First-principles data

DFT-HSE06 predicts that the (110) surface of Y2MoO6 (P42/mnm) (ending in O over 2 O, from the bulk band edges) has a surface electron affinity of 4.29 eV.
DFT-r2SCAN predicts that Ni6Sc2B (Fm-3m, cubic) has a density of 7.10 g/cm³.
r2SCAN+rVV10 gives InAuSe2 (C2, monoclinic) a distance to the next valence band of 0.35 eV.
DFT-r2SCAN gives the (110) surface of Y3AgN (Pm-3m) a surface energy of 1.13 J/m².
r2SCAN+rVV10 shifted to the HSE06 gap predicts that C10H9ClO3 (P-1, triclinic) has a calculated onset above band gap of 0.01 eV, an onset of direct absorption at 10 per μm of 3.10 eV, a direct absorption at 589 nm of 0.00 per μm and an efficiency of an ideal solar cell 0.5 μm thick by direct absorption of 3.9 %.
DFT-r2SCAN gives tarbuttite (Zn2PO5H) a distance to the next valence band of 0.12 eV.
DFT-r2SCAN gives a pair made of In at the Zn position and N at the Se position (In_Zn–N_Se) in ZnSe a lowest energy found relative to the nearest pair (charge 0, 4.7 Å apart) of 0.31 eV.
DFT-r2SCAN predicts that Co2MnHf3 (P4/mmm, tetragonal) has a quadrupole coupling size (Co) of 13.3 MHz and a highest NQR line (Co) of 2.85 MHz.
DFT-r2SCAN gives Lu2RhIr (Fm-3m) a formation energy of -1.04 eV per atom.
r2SCAN+rVV10 gives AgK2Br4 (P4/mmm, tetragonal) a net magnetic moment of 0.00 μB per atom.
r2SCAN+U predicts that FeCo2F8 (Fmm2, orthorhombic) has a bulk over shear modulus of 3.02, a longitudinal sound speed of 6.17 km/s, a transverse sound speed of 2.96 km/s, a mean sound speed of 3.32 km/s, a Debye temperature of 446 K and a minimum lattice thermal conductivity of 1.4 W/(m K).
r2SCAN+SOC predicts that conduction electrons in CuRb3O2 (P21/c, monoclinic) has a Seebeck coefficient at 600 K (doping 1e+18 per cm³) of -548 μV/K, a Seebeck coefficient at 600 K (doping 1e+19 per cm³) of -352 μV/K, a Seebeck coefficient at 600 K (doping 1e+20 per cm³) of -168 μV/K and a Seebeck coefficient at 600 K (doping 1e+21 per cm³) of -35 μV/K.
DFT-HSE06 predicts that CoAgO2 (P63/mmc, hexagonal) has an electronic permittivity of 7.14, a refractive index of 2.67, a birefringence of 0.200, a reflectance below the gap of 0.207 and an electronic polarisability of 6.99 Å³ per formula unit.
DFT-r2SCAN predicts that TlMoTi2 (P4/mmm, tetragonal) has a bulk modulus of 136 GPa.
HISS predicts that BiY2O2 (I4/mmm, tetragonal) has a lowest optical phonon at the zone centre (negative if imaginary) of 58.49 cm⁻¹.
DD-RSH-CAM predicts that O vacancy in TmOI (P4/nmm) (remark: further charges may be stable; 4f levels left out) has a transition level above valence band (+2/+1) of 1.79 eV, a transition level below conduction band (+2/+1) of 3.19 eV, a transition level above valence band (+1/0) of 2.87 eV and a transition level below conduction band (+1/0) of 2.11 eV.
HSE06+SOC predicts that conduction electrons in HgCu2SiTeS3 (Cm, monoclinic) has a Seebeck coefficient at 900 K (doping 1e+18 per cm³) of -507 μV/K, a Seebeck coefficient at 900 K (doping 1e+19 per cm³) of -316 μV/K and a Seebeck coefficient at 900 K (doping 1e+20 per cm³) of -152 μV/K.
DFT-r2SCAN gives Pt3CaP (P4/nmm, tetragonal) a field gradient Vzz (Ca) of 1.24 ×10²¹ V/m², a field gradient's asymmetry (Ca) of 0.00, a quadrupole coupling size (Ca) of 1.22 MHz, a highest NQR line (Ca) of 0.262 MHz, a field gradient Vzz (P) of -1.80 ×10²¹ V/m² and a field gradient's asymmetry (P) of 0.00.
DFT-r2SCAN predicts that AgAsF7 (Pnma, orthorhombic) has a percent change of axes for 1 percent of volume (a) of 0.27, a percent change of axes for 1 percent of volume (b) of 0.32 and a percent change of axes for 1 percent of volume (c) of 0.41.
r2SCAN+rVV10 predicts that Y8Si3AsTe4 (R-3m, rhombohedral) has a calculated band gap of 0.00 eV.
TM gives CrSe2 (Pa-3, cubic) a net magnetic moment of 0.71 μB per atom.
DFT-r2SCAN gives VPt4 (Cmmm) a volume of 14.9 Å³ per atom.
PET-OMat-S (machine-learned potential) gives CoNbSi (F-43m, cubic) a lowest optical phonon at the zone centre (negative if imaginary) of 276.6 cm⁻¹, a mean lattice thermal conductivity at 300 K of 29.78 W/(m K) and a mean lattice thermal conductivity at 300 K with a single isotope of each element of 29.96 W/(m K).
r2SCAN+rVV10 predicts that single-layer MoSSe (Se side down) on a graphite electrode has a unrelaxed work of separation of 0.336 J/m², a spacing of 3.49 Å, a work function of the contact of 4.283 eV and a change of vacuum level on adding the sheet of 0.991 eV.